Computed values

Task: estimate the r2SCAN+rVV10 result for Sr3SnS4 (Pmmm, orthorhombic).
Answer: cell volume V (Z = 1) 212.9 Å³ and volume per atom 26.61 Å³

Task: estimate the PBEsol result for HfNbCoSi2 (C2/m).
Answer: volume of the conventional unit cell 290.6 Å³ and number of atoms in the cell 20

Task: estimate the HSE06 result for Zn4P2BrCl (I-4, tetragonal).
Answer: volume of the conventional unit cell 372.6 Å³ and number of formula units Z 2

Q: What does r2SCAN give for NpPd2Si2 (I4/mmm, tetragonal)?
A: The cell volume (Z = 2) is 172.8 Å³.

Q: What does r2SCAN give for SrPtGe (Pnma, orthorhombic)?
A: The unit-cell volume is 258.8 Å³, the number of formula units Z is 4 and the volume per atom is 21.57 Å³.

Q: What does MACE-MPA-0 (machine-learned potential) give for Hf3Ni4 (I4/mmm, tetragonal)?
A: The volume of the unit cell (Z = 2) is 217.9 Å³ and the volume per atom is 15.57 Å³.

Task: estimate the optPBE-vdW result for GeSe2O6 (P21/c, monoclinic).
Answer: unit cell volume 259.0 Å³ and number of formula units Z 2

Q: What does MS2 give for beta-cristobalite silicon dioxide (I-42d, tetragonal)?
A: The volume of the unit cell (Z = 4) is 183.7 Å³.

Q: What does MACE-MPA-0 (machine-learned potential) give for In2ZnSnO4 (P-3m1, trigonal) (remark: doubtful: it relaxed to a cell whose proportions differ from the given one's by over 8%)?
A: The unit cell volume is 146.2 Å³ and the number of atoms in the cell is 8.

Task: estimate the r2SCAN result for NbCuAg (P-6m2, hexagonal).
Answer: cell volume V 46.05 Å³, number of formula units Z 1 and volume per atom 15.35 Å³

Task: estimate the PBEsol result for HfNiSi2 (Pmn21).
Answer: unit-cell volume 110.3 Å³ and number of atoms in the cell 8

Task: estimate the PET-OMAD-S (machine-learned potential) result for CdZn5S5Se (P3m1, trigonal).
Answer: unit cell volume 247.2 Å³ and number of formula units Z 1